{"compound": "LaOBr", "space_group": "P4/nmm, tetragonal", "method": "DFT (r2SCAN)", "cell volume V (Z = 2) [Å³]": 131.2}
{"compound": "MnFePtPd", "space_group": "Pmmm", "method": "DFT-PBEsol", "unit cell volume [Å³]": 54.03, "number of atoms in the cell": 4}
{"compound": "LiAuGe", "space_group": "P63/mmc", "method": "PBE+D3(BJ)", "conventional cell volume (6 atoms) [Å³]": 97.70}
{"compound": "InAl2NSb2", "space_group": "Cm, monoclinic", "method": "DFT (r2SCAN)", "unit cell volume (12 atoms) [Å³]": 278.9, "volume per atom [Å³]": 23.25}
{"compound": "BaZn3ScGaO7", "space_group": "P63mc, hexagonal", "method": "DFT (r2SCAN)", "unit cell volume (Z = 2) [Å³]": 335.4}
{"compound": "NaLiSe2", "space_group": "P-6m2, hexagonal", "method": "HISS", "cell volume V [Å³]": 92.67, "number of formula units Z": 1, "volume per atom [Å³]": 23.17}
{"compound": "HgGa2Si6Se2", "space_group": "R-3m, rhombohedral", "method": "r²SCAN+rVV10", "volume of the conventional unit cell (hexagonal axes) [Å³]": 760.6, "number of formula units Z": 3}
{"compound": "Sn3SiO8", "space_group": "P2/m", "method": "DFT-PBE", "volume of the conventional unit cell [Å³]": 136.7, "number of atoms in the cell": 12, "volume per atom [Å³]": 11.39}
{"compound": "Sb4SSeTe4", "space_group": "R3m", "method": "r²SCAN+rVV10", "volume of the conventional unit cell (hexagonal axes) [Å³]": 909.7, "number of atoms in the cell": 30}
{"compound": "Zr2PdAu3", "space_group": "P4mm", "method": "optB88-vdW", "volume of the unit cell [Å³]": 110.8, "number of atoms in the cell": 6, "volume per atom [Å³]": 18.47}
{"compound": "InBiTe2", "space_group": "R-3m, rhombohedral", "method": "TPSS", "unit cell volume (hexagonal axes, Z = 3) [Å³]": 406.5}
{"compound": "PtS2", "space_group": "Fd-3m", "method": "hybrid DFT (HSE06)", "volume of the conventional unit cell [Å³]": 994.1, "number of formula units Z": 16, "volume per atom [Å³]": 20.71}